{"compound": "Pt₅Ce", "space_group": "P6/mmm, no. 191", "method": "r²SCAN", "electron occupation of the 5d subshell per cerium atom": 2.0, "occupied Ce 5d band center relative to the Fermi level [eV]": -3.42, "electron occupation of the 4f subshell per cerium atom": 1.2, "occupied Ce 4f band center relative to the Fermi level [eV]": -0.45, "electron occupation of the 5d subshell per platinum atom": 8.9, "occupied Pt 5d band center relative to the Fermi level [eV]": -3.43}
{"compound": "CrV₃Sb₂P₆O₂₄", "space_group": "P1, no. 1", "method": "r2SCAN+U", "P–O nearest-neighbor distance [Å]": 1.50, "Cr–O nearest-neighbor distance [Å]": 1.90, "V–O nearest-neighbor distance [Å]": 1.90, "Sb–O nearest-neighbor distance [Å]": 2.10}
{"compound": "V₂HfSr₃O₉", "space_group": "C2, no. 5", "method": "r2SCAN+U", "maximum sphere-projected spin moment [μ_B]": 0.75, "energy of the most stable non-altermagnetic spin configuration with respect to the most stable altermagnetic one [meV per magnetic atom]": -26}
{"compound": "ZnCdO₂", "space_group": "Pna2₁, no. 33", "method": "r2SCAN + spin-orbit coupling", "remark": "The undoped crystal's own electrons and holes change the coefficient by 10 μV/K or more up to 10¹⁹ per cm³ at 600 K and up to 10²⁰ at 900 K, and the second set's often at heavier doping and lower temperature too. Those values, of which some even have their sign reversed, hang on the gap, and on giving electrons and holes the same relaxation time. r2SCAN usually makes a gap too narrow. HSE06 gives these bands a gap of 1.59 eV", "Seebeck coefficient Sa of the undoped material at 300 K [μV K⁻¹]": -666, "Seebeck coefficient Sa of the undoped material at 600 K [μV K⁻¹]": -321, "Seebeck coefficient Sa of the undoped material at 900 K [μV K⁻¹]": -212, "intrinsic b-axis thermopower at 300 K [μV K⁻¹]": -661, "intrinsic b-axis thermopower at 600 K [μV K⁻¹]": -323, "intrinsic b-axis thermopower at 900 K [μV K⁻¹]": -216}
{"compound": "Cu₂Co₃Y", "space_group": "P6/mmm, no. 191", "method": "r²SCAN", "remark": "metallic, and in good metals electrons carry most of the heat", "B/G": 2.28, "vl [km/s]": 5.12, "vt [km/s]": 2.69, "mean sound speed [km/s]": 3.01, "Debye temperature θD [K]": 371, "minimum lattice thermal conductivity κ_min [W m-1 K-1]": 1.0}
{"compound": "Ge₄BiSb₃S₄Te₆", "space_group": "Cm, no. 8", "method": "r2SCAN+rVV10", "remark": "doubtful: it includes the strain energy of another functional's geometry", "ΔH_mix relative to Ge₂Bi₂S₂Te₃ (R3m) and Ge₂Sb₂S₂Te₃ (R3m) [meV atom⁻¹]": 3.583}
{"compound": "Zn₃Au₂CuPd₆", "space_group": "Cmmm, no. 65", "system": "pressurized to 20 GPa", "method": "PET-OMat-S (machine-learned potential)", "remark": "without LO-TO splitting", "top zone-centre optical mode [cm-1]": 262}
{"compound": "LaMnAlGe2", "space_group": "I-4m2", "method": "r²SCAN", "Vzz(La) [×10²¹ V/m²]": 0.99, "asymmetry parameter η of the La EFG tensor": 0.00, "La quadrupolar coupling magnitude [MHz]": 4.91, "highest NQR transition frequency for La [MHz]": 1.05, "Vzz(Mn) [×10²¹ V/m²]": -2.11, "asymmetry parameter η of the Mn EFG tensor": 0.00}
{"compound": "Sr2IrInN", "space_group": "P4/mmm", "method": "r²SCAN", "electron occupation of the 2p subshell per nitrogen atom": 4.2, "occupied N 2p band center relative to the Fermi level [eV]": -5.05}
{"compound": "AuYTe₂", "space_group": "R3m, no. 160", "system": "300 K", "method": "r2SCAN+rVV10", "phonon frequency below which 50% of the heat is carried for a grain size of 100 nm [cm-1]": 26, "phonon frequency below which 90% of the heat is carried for a grain size of 100 nm [cm-1]": 78}
{"compound": "GaNbTaC (0001)", "space_group": "P6₃mc, no. 186", "system": "top layer Ga, then Nb", "method": "r²SCAN", "work function φ [eV]": 4.33}
{"compound": "InZnBa", "space_group": "P6₃/mmc, no. 194", "method": "r²SCAN", "elastic modulus c11 [GPa]": 71.3, "elastic modulus c12 [GPa]": 21.0, "elastic modulus c13 [GPa]": 22.6, "elastic modulus c33 [GPa]": 32.4, "elastic modulus c44 [GPa]": 21.2}